| compound | space group | case | method | net moment [μB per atom] | measured |
|---|---|---|---|---|---|
| hcp cobalt | P6_3/mmc | parallel (FM) spin order | GGA-PBEsol | 1.5 | Co (P63/mmc): saturation moment per atom = 1.7 μB (bulk) |
| orthorhombic CrCoNiRh | Pmmm | - | r2SCAN meta-GGA | 0.1 | - |
| tetragonal YFeCoP2 | I-4m2 | - | r2SCAN meta-GGA | 0.0 | - |
| cubic Ag3NbSe4 | P-43m | - | r2SCAN meta-GGA | 0.0 | - |
| tetragonal Fe2AlGe | P4/mmm | - | OFR2 | 0.1 | - |
| cubic Ba2CaNbO6 | Fm-3m | - | r2SCAN meta-GGA | 0.1 | - |
| HfV2PtS8 | C2/m | on the lattice of HfSn2PtS8 | DFT-LDA | 0.2 | - |
| orthorhombic Ag2ScF6 | Pnnm | - | r2SCAN meta-GGA | 0.1 | - |
| monoclinic La2CoSn2 | C2/m | - | r2SCAN meta-GGA | 0.0 | - |
| YAgAl2 | Cmcm | - | r2SCAN meta-GGA | 0.0 | - |
| tetragonal La5Co2Sb | I4/mcm | - | r2SCAN meta-GGA | 0.0 | - |
| rhombohedral Pt2IrTe4 | R-3m | - | r2SCAN+rVV10 | 0.0 | - |